Computed values

## GaAlInBP₄ (Pm)
MS0 results
unit cell volume (Z = 1): 154.2 Å³

## TlZnF₃ (Pm3̄m)
PBEsol results
unit cell volume (5 atoms): 69.53 Å³
volume per atom: 13.91 Å³

## ZrNbSi (Ima2)
PBEsol results
unit cell volume: 207.5 Å³
number of formula units Z: 4

## HfSnS3Se (Pm)
r2SCAN+D3(BJ) results
unit cell volume: 142.9 Å³
number of formula units Z: 1

## NaCl-type zirconium monosulfide
r²SCAN results
unit cell volume: 142.6 Å³
number of formula units Z: 4

## Ru₂Ir₃ (P2₁/m)
r²SCAN results
unit cell volume: 139.3 Å³
number of atoms in the cell: 10
volume per atom: 13.93 Å³

## LuYO3 (P3m1)
PBEsol results
unit cell volume (Z = 1): 64.55 Å³

## KLiY₂Ge₂S₆ (P2₁/m)
r2SCAN+rVV10 results
unit cell volume: 1135 Å³
number of formula units Z: 4

## YInSn (P3m1)
PBEsol results
unit cell volume: 78.03 Å³
number of atoms in the cell: 3

## Ti2AlO (P63/mmc)
MACE-MPA-0 (machine-learned potential) results
unit cell volume: 103.3 Å³
number of formula units Z: 2

## AgCd2AlTe4 (I-42m)
r²SCAN results
unit cell volume: 527.2 Å³
number of atoms in the cell: 16
volume per atom: 32.95 Å³

## CS2 (Pa-3)
LDA results
unit cell volume (Z = 4): 164.5 Å³
volume per atom: 13.71 Å³